DFT results

With DFT (r2SCAN), we obtain for tetragonal Hf₂ZrRh (P4/mmm, #123) an optical dielectric constant (real part, 633 nm) of -7.3 and an optical dielectric constant (imaginary part, 633 nm) of 25. With r2SCAN+rVV10 with HSE06 band edges, we obtain for the Ag_Cd defect in hexagonal CdTe (P6₄22, #181) (defect formation energy minimized over growth conditions) a defect formation energy E^f for a mid-gap Fermi level of 0.30 eV. Calculations on orthorhombic GeO (Pmn2₁, #31) with r2SCAN+rVV10 and r2SCAN yield an average LO phonon energy of 68 meV. Calculations on orthorhombic MgAu₃Sn (Pmmn, #59) with DFT (r2SCAN) yield a Drude plasma frequency of 5.77 eV, a √⟨v_F²⟩ of 9.16 ×10⁵ m/s, a λ × ρ_0 of 14.3 ×10⁻¹⁶ Ω m², an ω_p,min of 5.22 eV, an ω_p,max of 6.51 eV and an electrical resistivity times electron mean free path (ρ·λ) for transport along the best axis of 12.2 ×10⁻¹⁶ Ω m². With r2SCAN+rVV10, we obtain for triclinic C₁₆H₁₆N₂S₂ (P1̄, #2) an energy above the convex hull of 161 meV per atom, an E_coh per atom of 4.93 eV/atom and a crystal density of 1.35 g cm⁻³. Calculations on Rb2Li2ZrS4 (C2/m) with DFT (r2SCAN) yield an energy above the convex hull of 6 meV per atom, an E_coh per atom of 4.12 eV/atom and a crystal density of 3.26 g cm⁻³. With r2SCAN+rVV10, we obtain for Rb3Pr2PmS6 (C2/m) (remark: 4f levels left out) an energy above the convex hull of 1 meV per atom and a crystal density of 4.14 g cm⁻³. Calculations on full-Heusler TiFe₂Ge (Fm3̄m, #225) with DFT (LDA) (remark: without LO-TO splitting) yield a highest Γ-point phonon frequency of 309 1/cm. With r2SCAN+U, we obtain for monoclinic Li₃Ni(PO₄)₂ (C2/m, #12) a Ni 3d orbital occupancy per atom of 8.1, a Ni 3d-band center vs. E_F (occupied states) of -2.87 eV, a P 3p orbital occupancy per atom of 1.0, a P 3p-band center vs. E_F (occupied states) of -5.17 eV, an O 2p orbital occupancy per atom of 5.1 and an O 2p-band center vs. E_F (occupied states) of -2.96 eV. With r2SCAN+rVV10, we obtain for tetragonal La₂ZnNiS₅ (P4/ncc, #130) a largest site-resolved magnetic moment of 1.40 μB, a net magnetization of 0.00 T and an energy advantage of parallel spin alignment over the best alternative arrangement of -11 meV per magnetic atom. With DFT (r2SCAN), we obtain for MnPt6Ge (P4/mmm) a total magnetic moment per atom of 0.00 μB/atom. Calculations on orthorhombic HgCdS₂ (Pna2₁, #33) (carriers: electrons) with HSE06 with spin-orbit coupling where it matters, over all directions yield a CBM effective mass of 0.13 m0. Calculations on a-Sc₀.₉Al₀.₁O₁.₂₉N₀.₁₄/4H-SiC with r2SCAN with hybrid band edges (remark: a learned potential made the glass; this method failed a lab check: barrier for electrons) yield a conduction band discontinuity (Sc₀.₉Al₀.₁O₁.₂₉N₀.₁₄ relative to 4H-SiC) of 0.417 eV. With DFT (r2SCAN), we obtain for the (101̄1) hexagonal Ba₄Al₅ surface (P6₃/mmc, #194) (Ba termination above Al (out of 3 Al), Ba, Al, Al, Ba, 2 Al (out of 3 Al) and Ba) a surface formation energy of 0.65 J m⁻². With hybrid DFT (HSE06), we obtain for the Ca_Y defect in trigonal Mg₃Y₃PdGa₂ (P31m, #157) (on 1 of 9 sublattice sites) an electronic density of states near the Fermi level (within about 0.4 eV) of 0.601 states/eV per atom. With hybrid DFT (HSE06), we obtain for calcium diffusion via vacancies in rock-salt CaO (charge state -2) (remark: not checked against measurements) a migration energy for a nearest-neighbour jump of 3.39 Å of 1.99 eV. With hybrid DFT (HSE06), we obtain for the Rb 3d5/2 XPS peak of monoclinic RbSmMgS₃ (P2₁/m, #11) a binding energy below the valence band edge of 107.52 eV. With hybrid DFT (HSE06), we obtain for the (1 0 1) tetragonal CuScOSe surface (P4/nmm, #129) (Sc termination above CuO, from the bulk band edges) a surface electron affinity (EA) of 1.95 eV. Calculations on tetragonal MgZnGeSe₄ (I4̄, #82) with DFT (r2SCAN) yield a static ε_r of 9.0. Calculations on monoclinic LuYO₃ (C2, #5) with DFT (r2SCAN) yield a bulk modulus B of 156 GPa. Calculations on a disordered solid solution of GdAl₀.₂₅Ga₀.₇₅O₃ (Pnma, #62) with DFT (r2SCAN) yield an average nearest-neighbor distance d(Al–O) of 1.93 Å and an average nearest-neighbor distance d(Ga–O) of 1.98 Å. With DFT (r2SCAN), we obtain for Ag6Au2Zn (C2/m) a free-carrier plasma energy without interband screening of 7.68 eV, a smallest principal value of unscreened ħω_p of 7.36 eV, a plasmonic figure of merit −ε′/ε″ at 633 nm of 3.4, a percentage of solar radiation absorbed by an opaque slab of 15 %, a luminous transmittance T_lum for a 10 nm thin film of 49 % and a spectral extent of optical hyperbolicity of 0.00 eV. Calculations on monoclinic Sm₄N₂S₃ (C2/m, #12) with DFT (r2SCAN) yield a maximum phonon frequency of 671 1/cm, a highest longitudinal-optic mode frequency at the Brillouin zone centre of 671 1/cm, an arithmetic mean of the phonon frequencies of 233 1/cm, a Debye temp. (from avg. phonon frequency) of 448 K, a largest gap in the vibrational density of states (VDOS) of 46 1/cm and a ZPVE of 43.4 meV per atom. Calculations on tetragonal Rb₂AsCl₅ (I4mm, #107) with DFT (PBEsol) (remark: doubtful) yield a CBM effective mass of 1.38 m0.